Calculated properties

Compound; Symmetry; Functional; Result
antifluorite magnesium stannide; Fm3̄m; r²SCAN; unit-cell volume (Z = 4) 307.5 Å³
ThTe₅; Cmcm; r2SCAN+D4; "unit-cell volume 938.4 Å³; number of atoms in the cell 24"
C9H7ClN2O2; P-1; r2SCAN+rVV10; unit-cell volume (42 atoms) 443.9 Å³
HfCo2Si2; I4/mmm; PBEsol; "unit-cell volume 129.7 Å³; number of atoms in the cell 10"
Fe₂IrB₂; P4/mbm; r²SCAN; "unit-cell volume 98.40 Å³; number of atoms in the cell 10"
SrRu₂Si; Pmma; r²SCAN; unit-cell volume (8 atoms) 162.1 Å³
Al₂VS₄; P3̄m1; r2SCAN+rVV10; "unit-cell volume (Z = 1) 139.7 Å³; volume per atom 19.95 Å³"
La2NiZnC; P4/mmm; LDA; "unit-cell volume (Z = 1) 100.3 Å³; volume per atom 20.06 Å³"
HgF (mercurous fluoride); I4/mmm; LDA; "unit-cell volume (8 atoms) 128.9 Å³; volume per atom 16.11 Å³"
LaInZnSe3; P21/m; PBEsol; "unit-cell volume (12 atoms) 345.4 Å³; volume per atom 28.79 Å³"
Cs₃K₂TlBr₆; C2/m; r2SCAN+rVV10; "unit-cell volume 978.0 Å³; number of atoms in the cell 24"
Pu7PBr12; R-3; r2SCAN+U; "unit-cell volume (hexagonal axes, Z = 3) 2092 Å³; volume per atom 34.87 Å³"
Cd₇ZnSeTe₇; R3m; PBEsol; unit-cell volume (hexagonal axes, 48 atoms) 1567 Å³
Bi2S3; C2/c; rVV10; "unit-cell volume 570.5 Å³; number of formula units Z 4; volume per atom 28.52 Å³"
VMn3Al2; P-3m1; r²SCAN; unit-cell volume (Z = 1) 84.48 Å³
YAuSTe; R3̄m; LDA; "unit-cell volume (hexagonal axes) 573.5 Å³; number of atoms in the cell 24; volume per atom 23.90 Å³"
TaNi₅PoSe; Cmmm; r2SCAN+rVV10; "unit-cell volume (32 atoms) 516.2 Å³; volume per atom 16.13 Å³"
Ba₃Mg₂Cd₃; P6₃/mcm; r²SCAN; unit-cell volume (16 atoms) 557.9 Å³
Au2NiIn; I-4m2; r2SCAN+rVV10; "unit-cell volume 129.3 Å³; number of formula units Z 2; volume per atom 16.17 Å³"
Y₂Al₂₅N₂₇; I4̄m2; r²SCAN; "unit-cell volume 1177 Å³; number of atoms in the cell 108"
CeSiBO5; P31; r2SCAN+U; "unit-cell volume 272.9 Å³; number of atoms in the cell 24; volume per atom 11.37 Å³"
Hf₂Zr₂Hg₂C₃; P3̄m1; r²SCAN; "unit-cell volume 143.9 Å³; number of atoms in the cell 9"
manganese metagermanate ilmenite; -; r2SCAN+U; "unit-cell volume (hexagonal axes) 314.1 Å³; number of atoms in the cell 30"
WMo₃; P4/mmm; r²SCAN; "unit-cell volume 62.83 Å³; number of formula units Z 1; volume per atom 15.71 Å³"
Sr3Fe2PbO9; P-3m1; HSE12s; unit-cell volume (15 atoms) 185.5 Å³
YNiAl2; Cmcm; PET-OMATPES (a learned potential that was trained on r2SCAN), at its own relaxed structure and not DFT's; unit-cell volume (Z = 4) 283.7 Å³
Eu₂AlTaO₆; Fm3̄m; PBE+U; unit-cell volume (40 atoms) 485.6 Å³
Ti₆Ge₂Pt; P6̄2m; r²SCAN; "unit-cell volume (9 atoms) 147.8 Å³; volume per atom 16.42 Å³"
Hf3AlN; Cmcm; r²SCAN; unit-cell volume (20 atoms) 330.6 Å³
SrCa₃U₂N₆; C2/m; r²SCAN; "unit-cell volume 374.9 Å³; number of formula units Z 2; volume per atom 15.62 Å³"
La2ZrSe5; Pnma; r2SCAN+rVV10; "unit-cell volume 794.2 Å³; number of formula units Z 4"
In₃GaAsSb₃; Pmm2; r²SCAN; "unit-cell volume 255.6 Å³; number of formula units Z 1; volume per atom 31.95 Å³"